B3 Cs1 H12 Rb2 [Imm2, No. 44] was studied in DFT (r2SCAN), where its average volume per atom equals 17 Å³ per atom.
Ag1 F3 H1 [Pnma, No. 62] was studied in DFT (r2SCAN), where its energy relative to the most stable decomposition products equals 29 meV atom⁻¹.
As1 In2 N1 [P-4m2, No. 115] was studied in DFT-PBEsol, where its lowest ω_opt(Γ) (< 0 if imaginary) equals 72.04 1/cm.
A free-standing 2D crystal of Ga1 Se1 (on the lattice of GaS) was studied in PW91, where its hole effective mass m_h* harmonically averaged over directions equals 0.250 m0.
Na1 Sb1 Zn1 [P4/nmm, No. 129] (-2% biaxial strain in the (001) plane) was studied in DFT-PBEsol, where its strain perpendicular to the (001) plane equals 1.452 %.
Within DFT-PBEsol, O3-NaRhO2 [R-3m] (remark: doubtful) is found to have a hole effective mass m_h* harmonically averaged over directions of 5.396 m0.
Within LDA+SOC, substitutional Si on the Sb site in Ag1 Mg1 Sb1 [F-43m, No. 216] (1 in 8) is found to have a near-Fermi-level density of states (DOS, window half-width ≈ 0.4 eV) of 0.168 states/eV per atom.
Within r²SCAN+rVV10, La1 Mn1 O1 Sb1 [P4/nmm, No. 129] is found to have a mass per unit volume of 6.47 g cm⁻³, an energy relative to the most stable decomposition products of -110 meV atom⁻¹ and a cohesion energy of 5.38 eV atom⁻¹.
HgI2-type ZnCl2 was studied in r²SCAN+D4, where its frequency of the lowest Γ-point optical mode equals 36 1/cm, its wavenumber of the highest vibrational mode at the Brillouin zone center with TO–LO splitting equals 317 1/cm and its smallest principal static dielectric constant equals 3.41.
Within HSEsol, Ag1 B2 Cu1 S4 [P2221, No. 17] is found to have a theoretical band gap of 2.7 eV.
TaTiWC3 [I4mm] was studied in DFT-PBEsol, where its c33 equals 701.2 GPa, its c44 equals 172.8 GPa, its isotropic Poisson ratio (VRH) equals 0.231, its longitudinal wave speed c_L in a polycrystal equals 7.207 km s⁻¹, its transverse elastic wave velocity in the polycrystal equals 4.262 km s⁻¹ and its elastic Debye temperature θ_D equals 644.1 K.
K2 O7 Si2 Sn2 [P-3m1, No. 164] was studied in the Bethe-Salpeter equation (on r²SCAN's bands), where its BSE binding energy of the lowest singlet exciton equals 0.869 eV, its splitting between the lowest singlet and the lowest bright exciton equals 0.000 meV, its splitting between the lowest singlet and the first non-dark singlet equals 0.000 meV, its total oscillator strength of the first bright excitonic transition equals 8.32 per nm³, its oscillator strength of the first bright exciton along its strongest polarization direction equals 12.5 per nm³ and its singlet–triplet energy gap ΔE_ST equals 602.0 meV.
Within DFT-PBE, Cs4Th3O8 [R-3m] is found to have an average volume per atom of 23 Å³ per atom.
O4 Rb1 Sc1 Si1 [I-4, No. 82] was studied in DFT (r2SCAN), where its average volume per atom equals 19 Å³ per atom.
Within PET-MAD-S 1.6 (machine-learned potential), Hf2 N3 Ta1 [P-6m2, No. 187] is found to have an enthalpy of formation of -1.5 eV atom⁻¹.
Within DFT (r2SCAN), CsCl-type ZrCo is found to have a mass per unit volume of 7.54 g cm⁻³, an energy relative to the most stable decomposition products of -128 meV atom⁻¹, a cohesion energy of 5.53 eV atom⁻¹ and a DOS(E_F) of 0.52 per eV per atom. In the lab, it shows a density of 7.7 g/cm³.
Within PET-MAD-S 1.6 (machine-learned potential), In1 N3 Sc2 [P-3m1, No. 164] is found to have an average volume per atom of 12 Å³ per atom.
Within MACE-MPA-0 (machine-learned potential), the (100) facet of Ir2 Si2 Ta1 Zr1 [Pmn21, No. 31] (5.8 Å film) is found to have a surface energy per unit area of 2.5 J/m^2.
osmium on iridium on rhodium (111) at a temperature of 190 °C and a pressure of 10000 Pa was studied in PBE, where its energy change of the most favourable swap with the second atomic layer equals -0.54 eV, its O + H barrier height equals 1.53 eV, its activation energy for OH + H equals 0.72 eV and its base-10 logarithm of the cleaning time in seconds equals 2.92.
Cl6 Cs1 Rb1 Tc2 [Fm-3m, No. 225] was studied in hybrid DFT (HSE06), where its theoretical E_g (direct) equals 3.20 eV and its mass per unit volume equals 3.55 g cm⁻³.
Al1 Hg2 P1 Se2 [Cc, No. 9] was studied in DFT (r2SCAN), where its electron effective mass equals 0.11 m0.
Within DFT (r2SCAN), YScO3 [R3c] is found to have a mass per unit volume of 4.71 g cm⁻³, an energy relative to the most stable decomposition products of 36 meV atom⁻¹ and a cohesion energy of 7.17 eV atom⁻¹. As measured, YScO3 (perovskite, Pnma) has a density of 4.931 g/cm³ (from unit-cell volume).
Within DFT-PBEsol, As2 Ba1 Co2 [I4/mmm, No. 139] is found to have an average volume per atom of 19 Å³ per atom.
Within DFT-PBEsol, Cd1 S3 Zn2 [I-4m2, No. 119] is found to have a c33 of 96.60 GPa, a c44 of 36.60 GPa, an isotropic Poisson ratio (VRH) of 0.334, a longitudinal wave speed c_L in a polycrystal of 4.908 km s⁻¹, a transverse elastic wave velocity in the polycrystal of 2.450 km s⁻¹ and an elastic Debye temperature θ_D of 296.6 K.
Within r²SCAN, for the best-conducting or the mean polarisation, Al5 Pt3 Si1 [P3m1, No. 156] (remark: above a zero of ε1 at 2.85 eV that is too damped to count) is found to have a first plasmon energy E_p (best-conducting or mean polarisation) of 18.09 eV.
Within PBEsol with the coupling to phonons, Cu1 Ge1 Nb3 Ti1 [C2, No. 5] is found to have a linear specific heat coefficient of 13.79 mJ/(mol K²).
ilmenite-type CuVO3 [R-3, No. 148] was studied in DFT (r2SCAN), where its net spin moment equals 0.0 Bohr magnetons per atom.
Ac1 Au2 [P6/mmm, No. 191] was studied in DFT-PBE, where its enthalpy of formation equals -0.9 eV atom⁻¹.
B1 Hf1 Ru5 [P2/m, No. 10] (no spin) was studied in DFT (r2SCAN), where its mass per unit volume equals 12.28 g cm⁻³, its cohesion energy equals 6.56 eV atom⁻¹ and its DOS(E_F) equals 0.523 per eV per atom.
ordered Sc0.5Al0.5N [R3m, No. 160] (+0.8% uniaxial strain along [1-100]) was studied in DFT (LDA), where its theoretical direct band gap equals 3.055 eV.
F6 Ge1 Li1 Rb1 [F-43m, No. 216] was studied in r²SCAN, of the electrons alone, at long wavelengths, where its real part of the refractive index equals 1.407 and its optical anisotropy Δn equals 0.000.
tavorite LiMn(PO4)(OH) was studied in DFT (r2SCAN), where its average volume per atom equals 10 Å³ per atom.